DFT results

Compound	Symmetry	Case	Method	Calculated band gap Eg [eV]	experiment
trigonal TlCaUBr6	P-31c	-	DFT-HSE06	3.03	-
monoclinic RbAgBeBr4	P2_1/m	-	DFT-HSE06	4.36	-
orthorhombic CaBiFeB2O7	Cmm2	-	DFT-HSE06	3.60	-
trigonal AgNi2Cl6	P-31m	-	DFT-HSE06	0.00	-
monoclinic Tl2CaIrO6	P2_1/c	-	DFT-HSE06	0.00	-
BeGeAsP	Cc	-	DFT-HSE06	1.39	-
orthorhombic CdMg2S2Se	Cmc2_1	-	M06	4.10	-
orthorhombic Sr2YCu3O7	Pmmm	-	DFT-HSE06	0.00	-
SrI2Br4	I41/a	-	an optimally tuned hybrid with spin-orbit coupling	2.93	-
cubic CaCuBi	F-43m	-	DFT-HSE06	0.16	-
cubic MnAl	Pm-3m	-	DFT-HSE06	0.00	-
C22H23ClN2O3	P1	-	DFT-HSE06	4.11	-
LaCu3Se3	P-31m	-	DFT-HSE06	1.84	-
orthorhombic Ba4Au2BiP	Pmmm	-	HLE17	0.44	-
orthorhombic CrRu2Pt3	Amm2	-	WC	0.00	-
Ag2CO3	P21/m	+1% uniaxial strain along [001]	GW (G₀W₀@HSE06)	2.84	unstrained Ag2CO3 (monoclinic, P21/m): band gap = 2.5 eV
beta-UCdO4	-	+1.6% uniaxial strain along [001]	DFT-HSE06	3.80	-
monoclinic HfPd	P2_1/m	-	HSE12s	0.00	-
trigonal NpH3	P-3m1	+3.6% biaxial strain in the (0001) plane	DFT-HSE06	0.00	-
orthorhombic Mo2SiGe	Amm2	-	PBEsol+DMFT	0.00	-
tetragonal Zn2SSe	P-4m2	+1.6% biaxial strain in the (001) plane	LAK	2.44	-
monoclinic Cs3Sr2PuO6	C2/m	-	DFT-r2SCAN	1.36	-
monoclinic Na2H2ClF3	Pm	+4.5% biaxial strain in the (001) plane, other dimensions held	rev-vdW-DF2	4.54	-
tetragonal RbCdInBi2	I-4m2	-	DFT-HSE06	0.00	-
quartz-type BPO4	P3121	-	DFT-HSE06	9.45	-
V3Pt5	P4/mmm	-	DFT-r2SCAN	0.00	-
Al2SbO6	P42/mnm	-	DFT-HSE06	0.00	-
MgZnCu2N	P4/mmm	-	TM	0.00	-
NbAl2	Pnma	-	DFT-r2SCAN	0.00	-
tetragonal K2Na2PoTe	P4/nmm	-	DD-RSH-CAM	2.73	-
tetragonal Zr2AlIn	I4/mmm	on the lattice of Zr2ZnIn	HISS	0.00	-
tetragonal Ca2YAl	P4mm	-	DFT-r2SCAN	0.00	-